| formula | symmetry | functional | result |
|---|---|---|---|
| Sc3Ru3AsP2 | #189 | r2SCAN | n(Sc 3d) per atom summed over filled states 1.9; barycentre of the filled part of the Sc 3d band referenced to the Fermi energy -2.81 eV; n(Ru 4d) per atom summed over filled states 7.4; barycentre of the filled part of the Ru 4d band referenced to the Fermi energy -2.62 eV; n(As 4s) per atom summed over filled states 1.5; barycentre of the filled part of the As 4s band referenced to the Fermi energy -12.89 eV |
| CuAuIn2Te4 | #82 | r²SCAN+rVV10 | average on-site force constant of Cu 66 N/m; average on-site force constant of Au 50 N/m; average on-site force constant of In 110 N/m; average on-site force constant of Te 119 N/m |
| Zr3Co3Ga | #63 | r2SCAN | net magnetization 0.00 μB/atom |
| C6H3ClN2O4 | P212121 | r²SCAN+rVV10 | electron DOS effective mass 7.5 m0; effective density of states for electrons at T = 300 K 5.1e+20 per cm³; spacing of the two lowest CBs 0.00 eV; effective hole mass 2.5 m0; density of states effective mass of holes 2.6 m0; Nv at 300 K 1.1e+20 per cm³ |